First-principles data

tetragonal BaNd2Sc2O7 [P42/mnm, tetragonal] was studied in r2SCAN (remark: 4f moments left out), where its magnetic moment equals 0.00 μB per formula unit.